Bi2Ge3Se6 (space group R3m) was studied in HSE06 with spin–orbit coupling, where its undoped conductivity over relaxation time (a, 300 K) equals 39 ×10¹⁸ per Ω m s, its undoped conductivity over relaxation time (a, 600 K) equals 40 ×10¹⁸ per Ω m s and its undoped conductivity over relaxation time (a, 900 K) equals 42 ×10¹⁸ per Ω m s. Sr2Zn2As3 (space group C2/m) was studied in r2SCAN with spin–orbit coupling (remark: The undoped crystal's own electrons and holes change the coefficient by 10 μV/K or more up to 10¹⁹ per cm³ at 600 K and up to 10¹⁹ at 900 K, and the second set's often at heavier doping and lower temperature too. Those values hang on the gap, and on giving electrons and holes the same relaxation time. r2SCAN usually makes a gap too narrow. HSE06 gives these bands a gap of 0.65 eV), where its undoped conductivity over relaxation time (best conducting, 300 K) equals 0.0072 ×10¹⁸ per Ω m s, its undoped conductivity over relaxation time (best conducting, 600 K) equals 0.50 ×10¹⁸ per Ω m s, its undoped conductivity over relaxation time (best conducting, 900 K) equals 2.5 ×10¹⁸ per Ω m s, its undoped conductivity over relaxation time (second, 300 K) equals 0.0041 ×10¹⁸ per Ω m s, its undoped conductivity over relaxation time (second, 600 K) equals 0.25 ×10¹⁸ per Ω m s and its undoped conductivity over relaxation time (second, 900 K) equals 1.1 ×10¹⁸ per Ω m s.